Calculated properties

According to HSE06, AlCu₂GaS₄ (space group I-4, tetragonal) has an electron band mass of 0.23 m_e. At the r²SCAN+U level, La2CoCrO6 (space group P21/c) (at 600 K) shows a κ_ph of 2.9 W/m·K, a lattice thermal conductivity κ_l in the absence of isotopic disorder of 2.9 W/m·K, a lattice thermal conductivity at a crystallite size of 100 nm of 2.4 W/m·K, a lattice thermal diffusivity of 0.84 mm²/s, an isochoric heat capacity per unit volume of 3.38 MJ/(m³ K) and a mode-heat-capacity-weighted average anharmonic linewidth as a percentage of frequency of 4.7. At the r²SCAN+rVV10 level, PoS₂Sc₂ (space group Immm, orthorhombic) shows an E_above_hull of 36 meV/atom, an E_coh of 5.22 eV atom⁻¹, a mass density of 4.71 g cm⁻³ and a formation energy with SOC of -1.777 eV atom⁻¹. At the HSE06 + spin-orbit coupling level, electrons in La2H5 (space group I41/amd) shows a maximum power factor per unit relaxation time (PF/τ) at room temperature of 0.47 ×10¹⁰ W/(m K² s), a maximum power factor per unit relaxation time (PF/τ) at 600 K of 1.9 ×10¹⁰ W/(m K² s) and a maximum power factor per unit relaxation time (PF/τ) at 900 K of 3.5 ×10¹⁰ W/(m K² s). At the r²SCAN level, CuGaGeTe4 (space group I-4) shows a κ_L along a at room temperature (BTE, r2SCAN) of 4.96 W/m·K, a b-axis lattice thermal conductivity at room temperature from the Boltzmann transport equation with r2SCAN of 4.96 W/m·K, a c-axis lattice thermal conductivity at room temperature from the Boltzmann transport equation with r2SCAN of 4.91 W/m·K, a thermal-conductivity-weighted median phonon mean free path at room temperature from r2SCAN BTE calculations of 81.3 nm, a r2SCAN-BTE orientationally averaged lattice thermal conductivity at room temperature in the isotopically pure limit of 5.06 W/m·K and a 4-phonon to total scattering rate ratio for heat-carrying modes (phonon BTE, r2SCAN, 300 K) of 8.1 %. According to r²SCAN+U, ordered PuBr₀.₅Cl₂.₅ (space group Pm, monoclinic) has a VBM offset between the two spin channels of 0.99 eV and an E_CBM(opposite spin) − E_CBM of 1.68 eV. According to r²SCAN + spin-orbit coupling, holes in AgCr₂O₈Sc (space group I-4m2, tetragonal) (remark: The undoped crystal's own electrons and holes change the coefficient by 10 μV/K or more up to 10¹⁸ per cm³ at 600 K and up to 10¹⁹ at 900 K, and the second set's often at heavier doping and lower temperature too. Those values, of which some even have their sign reversed, hang on the gap, and on giving electrons and holes the same relaxation time. r2SCAN usually makes a gap too narrow. HSE06 gives these bands a gap of 1.73 eV) has a Seebeck coefficient (1e+18 cm⁻³ doping, 600 K) of 650 μV/K, a Seebeck coefficient (1e+19 cm⁻³ doping, 600 K) of 510 μV/K, a Seebeck coefficient (1e+20 cm⁻³ doping, 600 K) of 315 μV/K and a Seebeck coefficient (1e+21 cm⁻³ doping, 600 K) of 132 μV/K. According to r²SCAN shifted to the HSE06 gap, Na₂O₈P₂Th (space group C2/c, monoclinic) has a refractive index n at 17° from [100] (λ = 589 nm) of 1.69, a refractive index (589 nm, 38° from c) of 1.70 and a refractive index for 589 nm light polarised parallel to the b-axis of 1.70. According to r²SCAN, ordered YGa₀.₂Al₀.₈ (space group P4/mmm, tetragonal) has a plasma energy ħω_p of 3.58 eV, a Fermi-surface rms average of v_F of 5.76 ×10⁵ m/s, a figure of merit ρ_0λ of 23.8 ×10⁻¹⁶ Ω m², a minimum plasma frequency of 3.14 eV, a maximum Drude plasma frequency of 3.78 eV and a ρλ product along the best axis of 21.7 ×10⁻¹⁶ Ω m². According to r²SCAN, AuCa₂NRh (space group P4/mmm, tetragonal) has a number of 4d electrons per rhodium atom in filled states of 8.1, a centre of gravity of the occupied Rh 4d states with respect to the Fermi energy of -2.72 eV, a number of 5d electrons per gold atom in filled states of 9.9, a centre of gravity of the occupied Au 5d states with respect to the Fermi energy of -4.53 eV, a number of 2p electrons per nitrogen atom in filled states of 4.3 and a centre of gravity of the occupied N 2p states with respect to the Fermi energy of -4.52 eV. According to DSH, Al₂S₂Te (space group I4₁md, tetragonal) has a median photon energy of the optical transitions of 7.269 eV. According to r²SCAN, Co12PdCu2 (space group C2/m) has a mass density of 9.29 g cm⁻³, an E_coh of 4.55 eV atom⁻¹ and a total density of states (TDOS) at E_F of 0.64 per eV per atom.